tetragonal Y4ScS5 (#139) by r2SCAN => interband ε2 (3 eV) 1.1, interband ε2 (5 eV) 3.4
orthorhombic SrRh2Ga2 (#70), (111) face, terminated by Sr over Ga by r2SCAN => work function 3.1 eV